Task: estimate the PBE+D3 result for Sr2CaF6 [Immm, No. 71].
Answer: unit cell volume 277.2 Å³ and number of formula units Z 2

Q: What does PET-OMAD-S (machine-learned potential) give for ordered InP0.875As0.125 [R3m, No. 160]?
A: The volume of the conventional unit cell (hexagonal axes) is 1236 Å³, the number of atoms in the cell is 48 and the volume per atom is 25.76 Å³.